DFT results

W3La2O12 [C2/c], temperature: 300 K
functional: DFT (r2SCAN)
κ_lat (a axis): 1.9 W/(m·K)
b-axis lattice thermal conductivity: 1.7 W/(m·K)
lattice part of the thermal conductivity along c: 1.5 W/(m·K)

Sc5O [C2/c]
functional: DFT (r2SCAN)
worst-axis resistivity scaling figure of merit ρ0 × λ: 49.5 ×10⁻¹⁶ Ω m²
transport spin polarisation: 4 %

Sn3SrCs4Se9 [R3], 119Sn Mössbauer spectrum
functional: r2SCAN+rVV10
tin isomer shift referenced to SnO2 or CaSnO3: 1.54 mm/s
tin quadrupole splitting Δ: -0.91 mm/s
electric field gradient (EFG) Vzz at tin nuclei: 9.83 ×10²¹ V/m²
asymmetry parameter η of the Sn EFG tensor: 0.85

Ca2SnBi5 [Imm2]
functional: r2SCAN+rVV10
Fermi-level DOS including spin-orbit effects: 0.45 per eV per atom

TaZnO3 [P-1]
functional: DFT (r2SCAN)
electric field gradient (EFG) Vzz at zinc nuclei: 14.0 ×10²¹ V/m²
asymmetry parameter η of the Zn EFG tensor: 0.90
absolute value of the nuclear quadrupole coupling constant of zinc: 41.4 MHz
position of the highest-frequency peak in the zinc NQR spectrum: 11.1 MHz
electric field gradient (EFG) Vzz at tantalum nuclei: -34.6 ×10²¹ V/m²
asymmetry parameter η of the Ta EFG tensor: 0.10

CsHgHfTe3 [P-1]
functional: r2SCAN+rVV10
electric field gradient (EFG) Vzz at cesium nuclei: 7.95 ×10²¹ V/m²
asymmetry parameter η of the Cs EFG tensor: 0.25
absolute value of the nuclear quadrupole coupling constant of cesium: 0.659 MHz
position of the highest-frequency peak in the cesium NQR spectrum: 0.140 MHz
electric field gradient (EFG) Vzz at hafnium nuclei: -10.5 ×10²¹ V/m²

Ru2O2F3 [C2/c]
functional: DFT (r2SCAN)
shear modulus of elasticity: 66.0 GPa
E: 168 GPa
Poisson's coefficient ν: 0.27
volumetric mass density: 6.22 g/cm3
incompressibility K: 119 GPa
elastic anisotropy (universal index): 2.1

C7H8Cl2O4 [C2], at 4 GPa
functional: HSE06+D3
theoretical energy band gap: 5.18 eV

PdPtHfAl [F-43m]
functional: SevenNet-l3i5 (machine-learned potential)
c11: 158.2 GPa
c12: 186.6 GPa
c44: -465.8 GPa

V2NbB4 (001) [Immm], top layer V, then B
functional: DFT (r2SCAN)
surface energy: 3.64 J/m²

AlCdCuS3 [Cm], ε_biax = +1% in the (001) plane
functional: DFT (PBEsol)
remark: without LO-TO splitting
top zone-centre optical mode: 459 cm⁻¹

Zn3AlPS3 [Amm2], (001) surface
functional: DFT (r2SCAN)
remark: may be polar
surface energy: 0.91 J/m²

P4O7S [P-1]
functional: r2SCAN+rVV10
single-crystal elastic constant C44: 11.7 GPa
single-crystal elastic constant C55: 6.2 GPa
single-crystal elastic constant C66: 7.6 GPa
single-crystal elastic constant C14: 1.3 GPa
single-crystal elastic constant C15: 1.8 GPa
single-crystal elastic constant C16: 1.2 GPa

GaMnLa2O6 [P21/c]
functional: r2SCAN+U and HSE06
wavenumber of the highest-lying longitudinal polar phonon: 695 cm⁻¹

tetragonal LaOBr(001) on top of trigonal TiS2(0001)
functional: r2SCAN+rVV10
ideal work of separation: 0.23 J/m²
closest atomic contact across the interface: 3.51 Å
interface dipole potential: -0.15 eV

ZnCd2Hg2Te5 [I-4m2], free holes
functional: HSE06 with spin–orbit coupling
Seebeck coefficient (1e+18 cm⁻³ doping, 600 K): 522 μV/K
Seebeck coefficient (1e+19 cm⁻³ doping, 600 K): 332 μV/K
Seebeck coefficient (1e+20 cm⁻³ doping, 600 K): 157 μV/K
Seebeck coefficient (1e+21 cm⁻³ doping, 600 K): 52 μV/K